MgZrNi4 (space group F-43m) by DFT (r2SCAN) => λ_e-ph 0.14, partial λ of the lowest three phonon branches relative to λ_tot 28 %, T_c 0.00 K, anisotropic superconducting transition temperature 0.00 K, γ (with electron-phonon mass enhancement) 6.8 mJ/(K² mol of formula units), electronic density of states N(E_F) for both spin directions 0.42 per eV per atom
CaTaIr₂Al (space group I4̄m2, #119) by DFT (r2SCAN) => λ_e-ph 0.50, partial λ of the lowest three phonon branches relative to λ_tot 49 %, T_c 0.86 K, anisotropic superconducting transition temperature 1.0 K, Tc (McMillan) 1.0 K, Allen-Dynes superconducting critical temperature 1.1 K
Mg₂Rh₄AlGe (space group P4/mmm, #123) by DFT (r2SCAN) => λ_e-ph 0.06, partial λ of the lowest three phonon branches relative to λ_tot 26 %, T_c 0.00 K, anisotropic superconducting transition temperature 0.00 K, γ (with electron-phonon mass enhancement) 3.7 mJ/(K² mol of formula units), electronic density of states N(E_F) for both spin directions 0.19 per eV per atom
CaZnSn (space group P6₃mc, #186) by DFT (r2SCAN) => λ_e-ph 0.09, partial λ of the lowest three phonon branches relative to λ_tot 27 %, T_c 0.00 K, anisotropic superconducting transition temperature 0.00 K, γ (with electron-phonon mass enhancement) 0.65 mJ/(K² mol of formula units), electronic density of states N(E_F) for both spin directions 0.08 per eV per atom
ZrSnTe (space group P4/nmm, #129) by PBEsol+SOC => λ_e-ph 0.14, partial λ of the lowest three phonon branches relative to λ_tot 18 %, T_c 0.00 K, anisotropic superconducting transition temperature 0.00 K, γ (with electron-phonon mass enhancement) 1.7 mJ/(K² mol of formula units), electronic density of states N(E_F) for both spin directions 0.22 per eV per atom
LaRuGe (space group P4/nmm, #129) by DFT (r2SCAN) => λ_e-ph 0.57, partial λ of the lowest three phonon branches relative to λ_tot 39 %, T_c 1.7 K, anisotropic superconducting transition temperature 1.9 K, Tc (McMillan) 1.9 K, Allen-Dynes superconducting critical temperature 1.9 K
Ti₃NbN₄ (space group Pm3̄m, #221) by DFT (r2SCAN) => λ_e-ph 1.21, partial λ of the lowest three phonon branches relative to λ_tot 37 %, T_c 23 K, anisotropic superconducting transition temperature 24 K, Tc (McMillan) 23 K, Allen-Dynes superconducting critical temperature 25 K
HoNiSi₂ (space group Cmcm, #63) by DFT (r2SCAN) => λ_e-ph 0.39, partial λ of the lowest three phonon branches relative to λ_tot 20 %, superconducting transition temperature neglecting 4f magnetic moments 0.30 K, SC transition temperature including gap anisotropy in the absence of 4f moments 0.36 K, McMillan T_c neglecting 4f magnetic moments 0.35 K, T_c (Allen-Dynes, no 4f moments) 0.36 K